Simulation summary

1. monoclinic IrSrO4 (space group No. 15): r²SCAN calculated band gap 0.75 eV
2. hexagonal ZnAuCu4 (space group No. 191): r²SCAN E_f -0.03 eV per atom
3. orthorhombic EuCsF4 (space group No. 62): r²SCAN (remark: the magnetic order is undecided) net spin moment 1.00 μ_B/atom
4. La2IrO6 (space group P21/c): r²SCAN electron band mass 3.60 m₀
5. monoclinic V2MgI6 (space group No. 12): r2SCAN+U+rVV10 E_f -0.92 eV per atom
6. minrecordite CaZnC2O6, native Ca interstitial (Ca_i): DD-RSH-CAM (remark: further charges may be stable) (+1/0) level relative to the valence band maximum 6.29 eV, (+1/0) level's depth below the conduction band minimum 2.68 eV
7. CuZrNS (space group R-3m), element: Cu, temperature: 600, vacancies: 4: PET-MAD corrected by r2SCAN, by classical dynamics (remark: from a line fitted to a curved Arrhenius plot) activation energy of copper self-diffusion with 4% vacancies on the copper sublattice from molecular dynamics with a DFT-corrected interatomic potential 0.21 eV
8. cubic GaIrNi2 (space group No. 216): r²SCAN local magnetic moment on Ir 0.25 μ_B
9. Mg2Hg3Se3Te2 (space group R3m): r²SCAN volume per atom 30.7 Å3/atom
10. triclinic C16H24N6O10 (space group No. 2): r2SCAN+rVV10 E_hull 254 meV atom⁻¹, cohesive energy per atom 4.62 eV per atom, crystallographic density Dx 1.63 g/cm³
11. monoclinic In2Mg3Ba2 (space group No. 12): r²SCAN C11 47.5 GPa, C12 22.4 GPa, C13 11.4 GPa, C22 56.9 GPa, C23 18.5 GPa, C33 46.7 GPa
12. orthorhombic Ga5P3Se2S (space group No. 25): r²SCAN phonon free energy Fph(50 K) 40 meV atom⁻¹, phonon free energy Fph(100 K) 37 meV atom⁻¹, phonon free energy Fph(200 K) 21 meV atom⁻¹, phonon free energy Fph(600 K) -125 meV atom⁻¹, phonon free energy Fph(1000 K) -342 meV atom⁻¹
13. orthorhombic La2SiO4Se (space group No. 57), missing O atom (v_O), site 8e at 0.23 0.58 0.03: HSE (remark: further charges may be stable) (+2/0) level relative to the valence band maximum 0.93 eV, (+2/0) level's depth below the conduction band minimum 2.82 eV, (0/-2) level relative to the valence band maximum 3.33 eV, (0/-2) level's depth below the conduction band minimum 0.42 eV
14. orthorhombic Ag3SbSe4 (space group No. 31): HSE E_f -0.21 eV per atom
15. triclinic C9H10Cl2N2 (space group No. 2): r2SCAN+rVV10 me* (DOS) 12 m₀, effective density of states at the conduction band edge at 300 K 1e+21 per cm³, energy difference between the first and second conduction bands 0.24 eV, effective mass of holes 2.5 m₀, hole density-of-states effective mass 2.4 m₀, effective density of states for holes at T = 300 K 9.5e+19 per cm³
16. LiRhPtGa (space group F-43m): r²SCAN real part of the dielectric constant at a wavelength of 633 nm -4.0, imaginary relative permittivity (2nk) at 633 nm 20
17. hexagonal PtFe2Ba3O9 (space group No. 186): PBEsol+U largest squared electromechanical coupling factor for thickness-shear vibration 2.1 %, maximum effective transverse piezoelectric coefficient e31,f 0.48 C/m², energy-harvesting figure of merit FOM_max 0.86 GPa
18. orthorhombic AgCaO2 (space group No. 65): r²SCAN average Bader volume of Ag 15.6 Å3, average Bader volume of Ca 11.3 Å3, average Bader volume of O 12.9 Å3
19. cubic WMgSrBaO6 (space group No. 216), free carriers (electrons): r2SCAN with spin–orbit coupling thermopower at 600 K for a doping level of 1e+18 cm⁻³ -755 μV/K, thermopower at 600 K for a doping level of 1e+19 cm⁻³ -556 μV/K, thermopower at 600 K for a doping level of 1e+20 cm⁻³ -359 μV/K, thermopower at 600 K for a doping level of 1e+21 cm⁻³ -172 μV/K
20. orthorhombic ordered AlP0.5As0.5 (space group No. 26): HSE calculated band gap 2.39 eV
21. rock-salt NdS (100) on top of tetragonal HfO2 (001): r2SCAN+rVV10 (remark: this method failed a lab check: work of separation) work of separation per unit area 0.90 J/m^2
22. cubic Al3Zr3C (space group No. 227): r²SCAN dNN(Zr–C) 2.31 Å, closest Al–Al contact distance 2.69 Å
23. tetragonal NpBa2TlF8 (space group No. 119): r²SCAN electron band mass 4.10 m₀
24. GaSCl (space group R3m): rev-vdW-DF2 calculated direct band gap 2.408 eV
25. cubic PtMoTiZr (space group No. 216): r²SCAN average Bader volume of Zr 12.9 Å3, average Bader volume of Ti 10.2 Å3, average Bader volume of Mo 20.0 Å3, average Bader volume of Pt 24.2 Å3
26. ZrNbO4F (space group P2221): r²SCAN Vzz at the Zr nucleus -9.81 ×10²¹ V/m², η of the EFG at Zr 0.55, Zr quadrupolar coupling magnitude 41.8 MHz, max. NQR freq. (Zr) 11.9 MHz, Vzz at the Nb nucleus -7.30 ×10²¹ V/m², η of the EFG at Nb 0.26
27. orthorhombic AlPd4La (space group No. 65): r²SCAN C11 185 GPa, C12 96.1 GPa, C13 95.6 GPa, C22 202 GPa, C23 95.3 GPa, C33 228 GPa
28. orthorhombic Ga4SrS7 (space group No. 31): HSE calculated smallest direct gap 3.78 eV, calculated energy gap including spin-orbit interaction 3.76 eV
29. triclinic AlBeZnSi2BN6 (space group No. 1): a fit to the RPA's screening (on r2SCAN's bands) screening wave vector 1.48 Å⁻¹
30. orthorhombic Cr2TiB4 (space group No. 71): r²SCAN Ti-3d N(EF) per eV per Ti atom 0.59, Cr-3d N(EF) per eV per Cr atom 1.22, B-2p N(EF) per eV per B atom 0.093
31. monoclinic ThK2S3 (space group No. 12): AMSET without the carriers' screening of phonons (r2SCAN's bands fitted to HSE06's, with spin-orbit coupling) polar optical phonon (POP) fraction of intrinsic electron scattering at 600 K 98 %, n-type power factor anisotropy at 600 K (AMSET, best-axis peak over worst-axis value at the same doping) 1.3, peak n-type thermoelectric power factor S²σ at 600 K along the most favorable axis, from AMSET 4.1 μW/(cm K²), electrical conductivity at an electron concentration of 10¹⁹ cm⁻³ and 600 K (AMSET) 5 S/cm, electron mobility at n = 10¹⁹ cm⁻³ and 600 K (AMSET) 3 cm² V⁻¹ s⁻¹
32. orthorhombic CrZrSi4C6 (space group No. 25), -3% uniaxial strain along [001]: PET-OMat-S (machine-learned potential) volume per atom 11.3 Å3/atom